| formula | space group | case | functional | remark | result |
|---|---|---|---|---|---|
| tetragonal InBa3Se4Br | I4/mcm | missing Ba atom (v_Ba), site multiplicity 8, Wyckoff letter h, frac. coords 0.15 0.65 0 | r2SCAN+rVV10 with HSE06 band edges | further charges may be stable | emission linewidth at room temperature for electron capture by the -1 charge state 0.52 eV |
| trigonal MgGeTeO6 | P-31c | missing Mg atom (v_Mg) | r2SCAN with HSE06 band edges | - | emission linewidth at room temperature for electron capture by the -1 charge state 0.74 eV |
| tetragonal Zn2GeSiP4 | I-4 | Sb-for-Ge substitution (Sb_Ge) | r2SCAN with HSE06 band edges | - | 300 K emission peak width (FWHM) for capture of a VBM hole by the 0 charge state 0.28 eV |
| rhombohedral ScY3O6 | R-3 | antisite Sc on the Y sublattice (Sc_Y) | r2SCAN with HSE06 band edges | further charges may be stable | emission linewidth at room temperature for electron capture by the +1 charge state 0.69 eV |
| wurtzite magnesium selenide | P6_3mc | Ce-for-Mg substitution (Ce_Mg) | r2SCAN+rVV10 with HSE06 band edges | further charges may be stable | 300 K emission peak width (FWHM) for capture of a VBM hole by the 0 charge state 0.32 eV |
| rhombohedral indium fluoride InF3 | R-3c | samarium incorporated on the indium sublattice | r2SCAN with HSE06 band edges | - | emission linewidth at room temperature for electron capture by the +1 charge state 0.85 eV |
| Mg2SnS4 | Pnma | F on S's site, site 8d at 0.17 0.5 0.24 | r2SCAN with HSE06 band edges | further charges may be stable | 300 K emission peak width (FWHM) for capture of a VBM hole by the -1 charge state 0.47 eV |
| rutile magnesium fluoride | P4_2/mnm | O-for-F substitution (O_F) | r2SCAN with HSE06 band edges | - | 300 K emission peak width (FWHM) for capture of a VBM hole by the -1 charge state 0.85 eV |